crystal & symmetry & method & result \\
\hline
CaMn3Ge2 & P63/mmc, no. 194 & DFT-r2SCAN & interband ε2 (0.5 eV) 30; interband ε2 (0.75 eV) 16; interband ε2 (1 eV) 16; interband ε2 (1.25 eV) 16; interband ε2 (1.5 eV) 14; interband ε2 (2 eV) 12 \\
FeNiRh2 & I-4m2, no. 119 & DFT-r2SCAN & interband ε2 (0.5 eV) 70; interband ε2 (0.75 eV) 66; interband ε2 (1 eV) 61; interband ε2 (1.25 eV) 51; interband ε2 (1.5 eV) 53; interband ε2 (2 eV) 39 \\
PdAgZnGa & F-43m, no. 216 & DFT-r2SCAN & interband ε2 (3 eV) 9.2; interband ε2 (5 eV) 6.0 \\
La2Ni3CuSn4 & P-4m2, no. 115 & DFT-r2SCAN & interband ε2 (3 eV) 10; interband ε2 (5 eV) 7.8 \\
Y6MgRh2 & Immm, no. 71 & DFT-r2SCAN & interband ε2 (3 eV) 10; interband ε2 (5 eV) 4.9 \\
CaMgGa2 & P4/mmm, no. 123 & DFT-r2SCAN & interband ε2 (3 eV) 12; interband ε2 (5 eV) 4.9 \\
La2Rh3IrGa4 & P-4m2, no. 115 & DFT-r2SCAN & interband ε2 (3 eV) 11; interband ε2 (5 eV) 7.4 \\
Ti3CrRh2 & Cmmm, no. 65 & DFT-r2SCAN & interband ε2 (0.5 eV) 59; interband ε2 (0.75 eV) 42; interband ε2 (1 eV) 39; interband ε2 (1.25 eV) 40; interband ε2 (1.5 eV) 41; interband ε2 (2 eV) 37 \\